Computed values

trigonal MnSi₂B₂O₈ in P-3, #147 | r²SCANh | Eg (r2SCANh) 5.97 eV | ΔEg (smallest vertical gap minus band gap, r²SCANh) 0.04 eV
Cu2Cd3O5 in C2/c | r²SCANh | Eg (r2SCANh) 0.78 eV | ΔEg (smallest vertical gap minus band gap, r²SCANh) 0.33 eV